Compound & Space group & System & Theory & Sommerfeld constant [mJ/(mol K²)] \\
\hline
barium iridium cobalt boride BaIrCoB2 & I-4m2 & - & PBEsol+DMFT & 4.765 \\
intermetallic Sc2PdAg & P4/mmm & - & PBEsol+DMFT & 7.220 \\
TaVCSe2 & P3m1 & ε_biax = +1.5% in the (11-20) plane, all other strains zero & PBEsol+DMFT & 3.005 \\
intermetallic Ta2MoCo & P4/mmm & - & PBEsol+DMFT & 10.604 \\
titanium tin antimonide Ti4SnSb & P-6m2 & - & PBEsol+DMFT & 27.618 \\
lithium palladium phosphide LiPdP & F-43m & - & PBEsol+DMFT & 3.708 \\
Cr2TaNbC4 & P2/m & - & PBEsol+DMFT & 55.632 \\
FeCaPN & P4/nmm & - & PBEsol+DMFT & 1.532 \\